Within HSE06 with spin–orbit coupling, electron carriers in Cd(N2H5)2(SO4)2 (P-1, triclinic) is found to have a maximum PF/τ at 300 K of 4.1 ×10¹⁰ W/(m K² s), a maximum PF/τ at 600 K of 11 ×10¹⁰ W/(m K² s) and a maximum PF/τ at 900 K of 19 ×10¹⁰ W/(m K² s). Hole-type charge carriers in TaS4 (C2/c, monoclinic) was studied in r2SCAN with spin–orbit coupling (remark: The undoped crystal's own electrons and holes change the coefficient by 10 μV/K or more up to 10¹⁸ per cm³ at 600 K and up to 10¹⁹ at 900 K, and the second set's often at heavier doping and lower temperature too. Those values hang on the gap, and on giving electrons and holes the same relaxation time. r2SCAN usually makes a gap too narrow. HSE06 gives these bands a gap of 1.29 eV), where its maximum PF/τ at 300 K equals 20 ×10¹⁰ W/(m K² s), its maximum PF/τ at 600 K equals 39 ×10¹⁰ W/(m K² s) and its maximum PF/τ at 900 K equals 49 ×10¹⁰ W/(m K² s). Within HSE06 with spin–orbit coupling, electron carriers in Ba2Ge (Pnma, orthorhombic) is found to have a maximum PF/τ at 300 K of 2.4 ×10¹⁰ W/(m K² s). Within HSE06 with spin–orbit coupling, electron carriers in wurtz-kesterite Li2ZnSnS4 is found to have a maximum PF/τ at 300 K with a Seebeck coefficient of at least 100 μV/K in magnitude of 2.5 ×10¹⁰ W/(m K² s) and a maximum PF/τ at 600 K with a Seebeck coefficient of at least 100 μV/K in magnitude of 18 ×10¹⁰ W/(m K² s). Within HSE06 with spin–orbit coupling, holes in Ta2O5 (C2) is found to have a maximum PF/τ at 300 K of 15 ×10¹⁰ W/(m K² s), a maximum PF/τ at 600 K of 43 ×10¹⁰ W/(m K² s) and a maximum PF/τ at 900 K of 63 ×10¹⁰ W/(m K² s). Holes in IrSbTe (P213) was studied in r2SCAN with spin–orbit coupling (remark: The undoped crystal's own electrons and holes change the coefficient by 10 μV/K or more up to 10¹⁸ per cm³ at 900 K, and the second set's often at heavier doping and lower temperature too. Those values hang on the gap, and on giving electrons and holes the same relaxation time. r2SCAN usually makes a gap too narrow. HSE06 gives these bands a gap of 1.22 eV), where its maximum PF/τ at 300 K equals 31 ×10¹⁰ W/(m K² s), its maximum PF/τ at 600 K equals 64 ×10¹⁰ W/(m K² s) and its maximum PF/τ at 900 K equals 79 ×10¹⁰ W/(m K² s). Hole-type charge carriers in antiperovskite Ho3AlC was studied in HSE06, where its maximum PF/τ at 300 K equals 4.8 ×10¹⁰ W/(m K² s), its maximum PF/τ at 600 K equals 19 ×10¹⁰ W/(m K² s) and its maximum PF/τ at 900 K equals 28 ×10¹⁰ W/(m K² s). Within HSE06 with spin–orbit coupling, hole-type charge carriers in ZrBr (R-3m, rhombohedral) is found to have a maximum PF/τ at 600 K with a Seebeck coefficient of at least 100 μV/K in magnitude of 9.0 ×10¹⁰ W/(m K² s). Within HSE06 with spin–orbit coupling, electron carriers in Na3PaF8 (I4/mmm, tetragonal) (remark: The electrons are so heavy that they may hop rather than move in bands, which the calculation assumes) is found to have a maximum PF/τ at 300 K of 1.1 ×10¹⁰ W/(m K² s), a maximum PF/τ at 600 K of 0.58 ×10¹⁰ W/(m K² s) and a maximum PF/τ at 900 K of 0.39 ×10¹⁰ W/(m K² s). Within HSE06 with spin–orbit coupling, hole-type charge carriers in ScNb3(PO4)6 (R3, rhombohedral) (remark: The holes are so heavy that they may hop rather than move in bands, which the calculation assumes) is found to have a maximum PF/τ at 300 K of 7.9 ×10¹⁰ W/(m K² s), a maximum PF/τ at 600 K of 7.6 ×10¹⁰ W/(m K² s) and a maximum PF/τ at 900 K of 7.0 ×10¹⁰ W/(m K² s). Hole-type charge carriers in Ag2In2SiS6 (Cc, monoclinic) was studied in HSE06 with spin–orbit coupling, where its maximum PF/τ at 300 K with a Seebeck coefficient of at least 100 μV/K in magnitude equals 6.1 ×10¹⁰ W/(m K² s).